Calculated properties

r²SCAN run on SrLu2H4O2 [I4/mmm] finished: density-of-states mass of the electrons = 2.06 mₑ, density-of-states mass of the holes = 0.42 mₑ, electrons' least distance to the next band, among the states near their edge = 1.55 eV, electron mass in the lightest direction = 0.58 mₑ, distance from the electrons' edge to the other spin's = 0.00 eV, electrons' distance to the next band at their edge = 1.55 eV